Calculated properties

Task: estimate the PBEsol+D3(BJ) result for trigonal Al3In3P2As4 (P3m1).
Answer: electron band mass 0.07 m₀

Task: estimate the LDA result for monoclinic silicon (Si) (C2/m) (+1.2% equibiaxial strain in (010)) (remark: doubtful: the k-points may have missed a band edge, or a crossing of bands).
Answer: electron band mass 0.29 m₀
Experimentally, unstrained Si (phase not stated) has an electron mass of 0.19 m_e (lowest value of the anisotropic mass).

Q: What does r2SCAN+U give for monoclinic Cr3AuO8 (C2/m)?
A: The electron band mass is 6.30 m₀.

Task: estimate the PBEsol result for tetragonal VLi2NaO4 (I-42m).
Answer: electron band mass 2.03 m₀

Task: estimate the TM result for orthorhombic TiNa2Cs2Te4 (C222) (remark: doubtful).
Answer: electron band mass 4.91 m₀

Task: estimate the LDA result for trigonal BaAt2 (P-3m1).
Answer: electron band mass 0.24 m₀

Q: What does r2SCAN+U+rVV10 give for trigonal CoRbSbCl6 (P312)?
A: The electron band mass is 26.00 m₀.

Task: estimate the r2SCAN result for monoclinic BaScB2O6 (C2/c).
Answer: electron band mass 2.40 m₀

Task: estimate the r2SCAN+rVV10 result for monoclinic K6O2S (C2/m).
Answer: electron band mass 0.46 m₀

Task: estimate the PBEsol+D3(BJ) result for triclinic C18H16N2O4 (P-1) (at 4.5 GPa).
Answer: electron band mass 2.37 m₀

Q: What does r2SCAN+rVV10 give for monoclinic Sn2OF2 (P21/m)?
A: The electron band mass is 0.71 m₀.

Task: estimate the PBEsol result for monoclinic PbCaBa2Te4 (P2/m) (remark: doubtful).
Answer: electron band mass 0.39 m₀

Q: What does r2SCAN+rVV10 give for tetragonal Ba5OSe4 (I4)?
A: The electron band mass is 0.57 m₀.

Task: estimate the r2SCAN result for rhombohedral HfMg2GeO6 (R3).
Answer: electron band mass 0.50 m₀

Q: What does HLE17 give for tetragonal aluminum(II) oxide (AlO) (P41212)?
A: The electron band mass is 1.21 m₀.

Task: estimate the r2SCAN result for tetragonal VNa2RbO4 (I-42m).
Answer: electron band mass 2.50 m₀

Task: estimate the r2SCAN result for monoclinic LaAcK2S4 (P2/m) (remark: doubtful).
Answer: electron band mass 0.68 m₀

Q: What does r2SCAN give for Zn3Se2Cl2 (P-4m2)?
A: The electron band mass is 0.29 m₀.

Q: What does r2SCAN+rVV10 give for monoclinic BaP3 (P21/c)?
A: The electron band mass is 0.96 m₀.

Task: estimate the r2SCAN+rVV10 result for orthorhombic BPSe4 (P222).
Answer: electron band mass 1.40 m₀

Task: estimate the r2SCAN+rVV10 result for tetragonal AuRb2HCl6 (I4/mmm).
Answer: electron band mass 1.70 m₀

Q: What does r2SCAN+U give for orthorhombic USr2CsO5 (Immm)?
A: The electron band mass is 2.00 m₀.

Task: estimate the r2SCAN+rVV10 result for C20H19ClN2O (P1).
Answer: electron band mass 9.90 m₀

Q: What does HSE06 give for orthorhombic TiLa2O5 (Cmcm)?
A: The electron band mass is 1.56 m₀.

Q: What does r2SCAN give for RbHg2ScF8 (P-1)?
A: The electron band mass is 0.74 m₀.

Q: What does WC give for tetragonal K2GeCl6 (I4/m)?
A: The electron band mass is 0.54 m₀.

Task: estimate the r2SCAN result for C6H16I2N2Pd (C2/c).
Answer: electron band mass 1.17 m₀

Task: estimate the r2SCAN result for trigonal SnMgSeO6 (P312).
Answer: electron band mass 0.37 m₀

Task: estimate the PBEsol result for CsAuS2 (Cmcm).
Answer: electron band mass 0.72 m₀

Q: What does r2SCAN+rVV10 give for monoclinic GaSe2 (Pm)?
A: The electron band mass is 0.28 m₀.

Task: estimate the r2SCAN result for monoclinic AlAcCaS4 (P21/m).
Answer: electron band mass 0.50 m₀

Q: What does r2SCAN give for cubic strontia (SrO) (Pm-3m) (at 5 GPa)?
A: The electron band mass is 0.49 m₀.
Experiment gives SrO (Fm-3m) at ambient pressure an electron mass of 0.77 m_e (polaron, Hall mobility).